DFT results

Pb2RuTaO6 (P4/mmm, no. 123), (110) biaxial strain, ε = +2%; HSE12s; magnetic moment 0.10 μB/atom
MnCu3Fe6Al6 (C2); DFT (PBEsol); magnetic moment 0.19 μB/atom